Ca3Ga2O6 (I4/mmm), at 9 GPa | PBEsol | lowest optical phonon at the zone centre (negative if imaginary) 95.37 cm⁻¹ | mean electronic relative permittivity 4.059 | long-wavelength refractive index (mean over directions) 2.015
CaLaIrCu (Amm2) | r²SCAN | lowest optical phonon at the zone centre (negative if imaginary) 80.22 cm⁻¹
GaBiSSe3 (No. 1) | PBEsol | lowest optical phonon at the zone centre (negative if imaginary) 59.52 cm⁻¹
Ag2GeS3 (No. 36) | PBEsol | lowest optical phonon at the zone centre (negative if imaginary) 31.40 cm⁻¹
Sr2PdSe (No. 166) | r²SCAN | lowest optical phonon at the zone centre (negative if imaginary) 83.25 cm⁻¹ | mean lattice thermal conductivity at 300 K 3.115 W/(m K) | lattice thermal conductivity across the c axis at 300 K 2.885 W/(m K) | lattice thermal conductivity along the c axis at 300 K 3.575 W/(m K) | mean lattice thermal conductivity at 300 K with a single isotope of each element 3.179 W/(m K)
Ti3WPd2 (No. 65), at 3 GPa | PET-MAD-S 1.6 (machine-learned potential) | lowest optical phonon at the zone centre (negative if imaginary) 104.6 cm⁻¹
Cd2Hg2ZnS5 (No. 160), +1.5% biaxial strain in the (0001) plane, other dimensions held | PBEsol | lowest optical phonon at the zone centre (negative if imaginary) 23.04 cm⁻¹
VOsPt2 (No. 123) | PET-OMat-S (machine-learned potential) | lowest optical phonon at the zone centre (negative if imaginary) 82.78 cm⁻¹
cubic perovskite strontium metasilicate, -0.8% uniaxial strain along [110] | r²SCAN | lowest optical phonon at the zone centre (negative if imaginary) 255.6 cm⁻¹ | mean lattice thermal conductivity at 300 K 17.60 W/(m K) | mean lattice thermal conductivity at 300 K with a single isotope of each element 17.71 W/(m K)
BSe (boron monoselenide) (No. 166) | r2SCAN+D3(BJ) | lowest optical phonon at the zone centre (negative if imaginary) 132.6 cm⁻¹ | mean lattice thermal conductivity at 300 K 77.07 W/(m K) | lattice thermal conductivity across the c axis at 300 K 113.5 W/(m K) | lattice thermal conductivity along the c axis at 300 K 4.284 W/(m K) | mean lattice thermal conductivity at 300 K with a single isotope of each element 162.6 W/(m K)
MgPtPd2 (No. 123) | optPBE-vdW | lowest optical phonon at the zone centre (negative if imaginary) 116.6 cm⁻¹
SnGe5Si2 (No. 35), +1.5% biaxial strain in the (001) plane | r²SCAN | lowest optical phonon at the zone centre (negative if imaginary) 75.21 cm⁻¹
Hf3RuIn2 (No. 123) | PET-OMAD-S (machine-learned potential) | lowest optical phonon at the zone centre (negative if imaginary) 53.67 cm⁻¹
bct silicon (No. 139), at 6 GPa | PBEsol | lowest optical phonon at the zone centre (negative if imaginary) 108.6 cm⁻¹
GaBr2I (P-1) | LDA | lowest optical phonon at the zone centre (negative if imaginary) 26.98 cm⁻¹
SiH3Br (bromosilane) (No. 36) | rVV10 | lowest optical phonon at the zone centre (negative if imaginary) 44.96 cm⁻¹
Pd5Ag2Sb (No. 139) | PBEsol | lowest optical phonon at the zone centre (negative if imaginary) 97.67 cm⁻¹
CaSnSSe (No. 25) | LDA | lowest optical phonon at the zone centre (negative if imaginary) 25.13 cm⁻¹
CsAuC2 (P4/mmm) | r²SCAN | lowest optical phonon at the zone centre (negative if imaginary) 20.31 cm⁻¹
NiAs-type aluminum phosphide, at 4 GPa | r²SCAN | lowest optical phonon at the zone centre (negative if imaginary) 201.8 cm⁻¹
ScPd5Sb (No. 123) | SevenNet-l3i5 (machine-learned potential) | lowest optical phonon at the zone centre (negative if imaginary) 85.73 cm⁻¹
Zr3Zn (No. 223) | PBEsol | lowest optical phonon at the zone centre (negative if imaginary) 107.3 cm⁻¹ | electron-phonon coupling constant λ 0.582 | electrons' mean free path at 300 K 5.553 nm
La2AuAg3 (Pmm2), at 1 GPa | PBEsol | lowest optical phonon at the zone centre (negative if imaginary) 55.17 cm⁻¹
Rh3Hg2Sb (No. 164) | r²SCAN | lowest optical phonon at the zone centre (negative if imaginary) 38.55 cm⁻¹
stannite-type CZTSe, +2% biaxial strain in the (110) plane, other dimensions held | PET-OMAD-S (machine-learned potential) | lowest optical phonon at the zone centre (negative if imaginary) 62.10 cm⁻¹
Si4GeSn3 (No. 35) | HSE06 | lowest optical phonon at the zone centre (negative if imaginary) 63.38 cm⁻¹
WRu3Al2 (No. 123), +2% biaxial strain in the (100) plane, other dimensions held | PET-OMat-S (machine-learned potential) | lowest optical phonon at the zone centre (negative if imaginary) 91.83 cm⁻¹
CaAg2Sn3 (No. 191) | PBEsol | lowest optical phonon at the zone centre (negative if imaginary) -34.96 cm⁻¹
NaSrIrH6 (No. 216) | SevenNet-l3i5 (machine-learned potential) | lowest optical phonon at the zone centre (negative if imaginary) 109.2 cm⁻¹
Al3NAs2 (No. 156) | SG4 | lowest optical phonon at the zone centre (negative if imaginary) 40.78 cm⁻¹
Y4CSn2 (No. 139) | SevenNet-l3i5 (machine-learned potential) | lowest optical phonon at the zone centre (negative if imaginary) 66.69 cm⁻¹
Fe3In2Si4 (No. 63) | PET-OMat-S (machine-learned potential) | lowest optical phonon at the zone centre (negative if imaginary) 77.66 cm⁻¹